Calculations on Pr2Mn2O3Se2 [#139] with r²SCAN and HSE06 yield an electronic permittivity of 5.95, an ionic permittivity of 18.6, a refractive index of 2.44, a birefringence of 0.113, a reflectance below the gap of 0.175 and an electronic polarisability of 23.7 Å³ per formula unit.
Calculations on ZnGeF4 [C2/c] with r²SCAN+rVV10 yield an energy above hull of 136 meV/atom, a cohesive energy of 3.86 eV/atom and a density of 4.35 g/cm³.
Calculations on GdTb(PO4)2 [#119] with HSE06 hybrid DFT (remark: without scattering by spins) yield a lattice thermal conductivity along a at 300 K by the Boltzmann equation in HSE06 of 11.31 W/(m K), a lattice thermal conductivity along b at 300 K by the Boltzmann equation in HSE06 of 11.31 W/(m K), a lattice thermal conductivity along c at 300 K by the Boltzmann equation in HSE06 of 15.57 W/(m K), a mean lattice thermal conductivity with one isotope of each element at 300 K by the Boltzmann equation in HSE06 of 12.80 W/(m K) and a lattice thermal conductivity in its best direction at 300 K by the Boltzmann equation in HSE06 of 15.57 W/(m K).
With GW (G0W0 from HSE06), we obtain for CsYHgSe3 [#63] ([010] axis strained uniaxially by -0.75%) a computed smallest direct gap of 2.818 eV. In the lab, unstrained CsYHgSe3 (orthorhombic, Cmcm) shows a band gap of 2.54 eV (single crystal, (001) face, measured on (001) crystal face).
With r2SCAN meta-GGA, we obtain for Pd8SnBi2 [#12] (remark: metallic, and in good metals electrons carry most of the heat) a bulk over shear modulus of 4.80, a longitudinal sound speed of 3.72 km/s, a transverse sound speed of 1.50 km/s, a mean sound speed of 1.70 km/s, a Debye temperature of 195 K and a minimum lattice thermal conductivity of 0.56 W/(m K).
Calculations on Nb4GaC3 [#194] with r2SCAN meta-GGA yield a density of states within about 0.4 eV of the Fermi level of 0.306 states/eV per atom.
With HSE06+D3(BJ), we obtain for substitutional Ir on the S site (site 2 of 3) in TiS3 [#11] (1 out of 24) a computed gap between filled and empty levels of 0.901 eV, a net spin moment of the cell of 1 μB and a largest spin moment on one atom of 0.831 μB.
Calculations on Sr2SbH [#129] with r²SCAN+rVV10 yield a rms displacement along one axis at 298 K (Sr) of 0.104 Å, a rms displacement along one axis at 298 K (Sb) of 0.096 Å and a rms displacement along one axis at 298 K (H) of 0.156 Å.